First-principles data

V₂ThCaO₈ (space group I-4m2) | Boltzmann equation in r2SCAN+U | share of the lattice thermal conductivity that is tunnelling between modes at 300 K by the Boltzmann equation in r2SCAN+U 4.71 % | ratio of the best direction's lattice thermal conductivity to the worst's at 300 K by the Boltzmann equation in r2SCAN+U 1.24 | lattice thermal conductivity in its worst direction at 300 K by the Boltzmann equation in r2SCAN+U 5.72 W/(m K) | mean width of the phonons, as a share of their frequency, in r2SCAN+U at 300 K 2.3 % | mean lattice thermal conductivity in r2SCAN+U at 300 K 6.18 W/(m K)
Cu2Cd3(PO4)4 (space group P1) | Boltzmann equation in r2SCAN+U | share of the lattice thermal conductivity that is tunnelling between modes at 300 K by the Boltzmann equation in r2SCAN+U 15.71 % | ratio of the best direction's lattice thermal conductivity to the worst's at 300 K by the Boltzmann equation in r2SCAN+U 1.66 | lattice thermal conductivity in its worst direction at 300 K by the Boltzmann equation in r2SCAN+U 1.53 W/(m K) | mean width of the phonons, as a share of their frequency, at 300 K by the Boltzmann equation in r2SCAN+U 2.54 % | mean lattice thermal conductivity at 300 K by the Boltzmann equation in r2SCAN+U 1.95 W/(m K)